Formula; Symmetry; System; Functional; Remark; Result
PdCuTe4; P2/m; selenium substituting for tellurium (SeTe) (next to 1 Cu and 2 Pd), substitution level 1/32; DFT-LDA; doubtful: it includes the strain energy of another functional's geometry; substitution energy 0.2 eV
PtInGa; P-62m; -; r2SCAN meta-GGA; -; "nearest neighbours (Pt–Ga) 2.63 Å; nearest neighbours (Pt–In) 2.77 Å"
Bi2Ti4O11; C2/c; carriers: electrons; HSE06 hybrid DFT; -; "electron mass in HSE06, in the lightest direction 0.89 mₑ; electron mass in HSE06, in the heaviest direction 7.32 mₑ; density-of-states mass of the electrons in HSE06 2.38 mₑ; assured density-of-states mass of the electrons in HSE06 1.38 mₑ; complexity factor of the electrons in HSE06 1.5; assured complexity factor of the electrons in HSE06 0.6"
Sr2Pd2Bi; Immm; -; r²SCAN+rVV10; -; "plasma frequency 3.67 eV; rms Fermi velocity 5.39 ×10⁵ m/s; resistivity times mean free path 22.7 ×10⁻¹⁶ Ω m²; lowest plasma frequency 0.65 eV; highest plasma frequency 5.35 eV; resistivity times mean free path along best axis 12.5 ×10⁻¹⁶ Ω m²"
In4AlPAs4; I-4m2; -; HSE06 hybrid DFT; -; "computed smallest direct gap 0.952 eV; hole mass (harmonic mean over directions) 0.133 m_e"
xenotime YPO4(110) surface; I4_1/amd; terminated by 2 O over YP, from the bulk band edges; HSE06 hybrid DFT; -; surface ionization energy 9.0 eV
ordered Zr0.5Ti0.5; Pmma; -; r2SCAN meta-GGA; -; "field gradient Vzz (Zr) 5.04 ×10²¹ V/m²; field gradient's asymmetry (Zr) 0.38; quadrupole coupling size (Zr) 21.5 MHz; highest NQR line (Zr) 6.27 MHz; field gradient Vzz (Ti) 1.65 ×10²¹ V/m²; field gradient's asymmetry (Ti) 0.07"
cubic BaSnO3 (100)/tetragonal BaHfN2 (001) interface; -; -; r²SCAN+rVV10 with HSE06 band edges; -; "valence offset (film less substrate) -1.68 eV; conduction offset (film less substrate) -1.24 eV"
Ba2IrGa2; R-3m; -; r²SCAN+rVV10; -; "elastic constant (C11) 84.8 GPa; elastic constant (C12) 49.5 GPa; elastic constant (C13) 3.3 GPa; elastic constant (C33) 31.9 GPa; elastic constant (C44) 0.2 GPa; elastic constant (C14) -0.8 GPa"
Co4Si5; P2_1/m; gold substituting for cobalt (AuCo) (site 1 of 4), substitution level 1/16; OFR2; doubtful: it includes the strain energy of another functional's geometry; substitution energy 1.6 eV
SrY0.25Gd1.75O4; Pnma; configurationally random alloy; r2SCAN meta-GGA; -; "mean nearest neighbour distances (Gd–O) 2.33 Å; mean nearest neighbour distances (Y–O) 2.30 Å"
Sn2PbTe3; C2/c; -; DFT (PBEsol); -; volume 32 Å³/atom
ZrTi2W2AlC4; P6_3/mmc; -; r2SCAN meta-GGA; -; "shear modulus 156 GPa; Young's modulus 384 GPa"
Sc6Fe2In; Immm; -; r2SCAN meta-GGA; -; "width of the hyperbolic range of photon energy 0.00 eV; chroma C* 3; lightness L* 78; redness a* 1; yellowness b* 2; least plasma energy over polarisations 1.24 eV"
Ca5As4; Cmce; at 300 K; r²SCAN+rVV10; -; "cubic forces at classical thermal displacements percent of harmonic 19; four phonon percent of heat carrying phonons scattering 5; tunnelling percent of conductivity 15"
Zr2NiPd3Al2; P3m1; -; r2SCAN meta-GGA; -; "nearest neighbours (Ni–Al) 2.51 Å; nearest neighbours (Pd–Al) 2.55 Å; nearest neighbours (Zr–Pd) 2.75 Å; nearest neighbours (Zr–Ni) 2.76 Å"